Formula  Symmetry  Theory  Remark  Result
Li(H2SeO3)(HSeO3)  Pc, No. 7  B3LYP  it relaxed far from the starting structure  volume of the conventional unit cell 299.5 Å³; number of formula units Z 2; volume per atom 12.48 Å³
PtSeS  P21/c, No. 14  DFT-PBEsol  -  volume of the conventional unit cell (12 atoms) 258.8 Å³
VO2  Pnma, No. 62  DFT-r2SCAN  -  unit cell volume (Z = 8) 262.8 Å³
Mg4ZnO5  I4/mmm, No. 139  DFT-PBEsol  -  conventional cell volume 188.4 Å³; number of atoms in the cell 20; volume per atom 9.422 Å³
Tl2Pb2Se3  R-3m, No. 166  r2SCAN+rVV10  -  unit cell volume (hexagonal axes) 629.4 Å³; number of atoms in the cell 21
W3Ag  P2/m, No. 10  EAM (force field)  -  volume of the conventional unit cell 66.92 Å³; number of formula units Z 1
Cd3Mg3S5Te  P3m1, No. 156  SevenNet-0 (machine-learned potential)  -  unit cell volume (Z = 1) 313.5 Å³
YIrPtAl2  I4mm, No. 107  DFT-PBE  -  unit cell volume 184.3 Å³; number of formula units Z 2
Cs2AcLaSeS3  Pm, No. 6  DFT-HSE06  -  conventional cell volume (Z = 1) 278.6 Å³
RbLi2BiCl6  R-3, No. 148  DFT-PBEsol  -  volume of the unit cell (hexagonal axes) 878.9 Å³; number of formula units Z 3
Rb4Au4Se2TeS  Imm2, No. 44  r2SCANh+SOC  -  cell volume 807.5 Å³; number of atoms in the cell 24
LiCd2InTe4  I-42m  DFT-r2SCAN  -  conventional cell volume (Z = 2) 548.5 Å³
beta-Al2TiO5  -  DFT-PBEsol  -  cell volume (32 atoms) 325.2 Å³
Fr2TaOCl5  I4mm, No. 107  DFT-r2SCAN  -  unit cell volume (18 atoms) 573.5 Å³
Al2SnBi2  I4/mmm, No. 139  DFT-r2SCAN  doubtful: it relaxed to a cell whose proportions differ from the given one's by over 8%  unit cell volume (10 atoms) 268.7 Å³
rock-salt YAs  -  DFT-r2SCAN  -  unit-cell volume (8 atoms) 197.3 Å³; volume per atom 24.67 Å³
AuAg  P-6m2, No. 187  DFT-PBEsol  -  unit cell volume 33.63 Å³; number of formula units Z 1; volume per atom 16.81 Å³
CuInSeS  I212121, No. 24  DFT-r2SCAN  -  unit cell volume (Z = 4) 364.8 Å³; volume per atom 22.80 Å³
V6BC3  Amm2, No. 38  PET-OMAD-S (machine-learned potential)  -  unit cell volume 180.8 Å³; number of formula units Z 2
CaSmAlO4  I4mm  DFT-r2SCAN  -  unit cell volume 160.9 Å³; number of formula units Z 2
ZnPbP2  I-42d, No. 122  DFT-PBEsol  -  volume of the unit cell (Z = 4) 375.6 Å³
Li3AgPd2H4  Amm2, No. 38  DFT-r2SCAN  -  cell volume V 205.2 Å³; number of formula units Z 2; volume per atom 10.26 Å³
Sr4LiAg3Te4F4  I-42m, No. 121  DFT-r2SCAN  -  volume of the conventional unit cell (32 atoms) 723.0 Å³
Pb2BiVO6  P4/mmm, No. 123  SevenNet-0 (machine-learned potential)  not the ground state  unit cell volume (10 atoms) 145.9 Å³